compound & symmetry & case & method & remark & result \\
\hline
monoclinic zirconium dioxide & - & Al–Mg complex (Al_Zr–Mg_Zr) & r2SCAN & the host may rearrange around Al_Zr–Mg_Zr(0) & binding energy (positive if they attract) (Al_Zr(0) + Mg_Zr(0) → Al_Zr–Mg_Zr(0)) 1.04 eV \\
orthorhombic hafnia & Pca21 & F–Sr complex (F_O–Sr_Hf) & r2SCAN & - & binding energy (positive if they attract) (F_O(+1) + Sr_Hf(-2) → F_O–Sr_Hf(-1)) 0.84 eV; binding energy (positive if they attract) (F_O(-1) + Sr_Hf(-2) → F_O–Sr_Hf(-3)) 0.39 eV \\
α-aluminum oxide & R-3c & C–C complex (C_Al–C_Al) & PBE0 & C_Al–C_Al(-6) may not be converged; the host may rearrange around C_Al(-3) & binding energy (positive if they attract) (C_Al(-3) + C_Al(-3) → C_Al–C_Al(-6)) 3.03 eV \\
HfZrO4 & Pc & Mg on Hf's site next to Y on Hf's site, an ordered alloy & r2SCAN & Mg_Hf–Y_Hf can rearrange into a lower defect; the host may rearrange around Mg_Hf(0) & binding energy (positive if they attract) (Mg_Hf(0) + Y_Hf(-1) → Mg_Hf–Y_Hf(-1)) 0.90 eV \\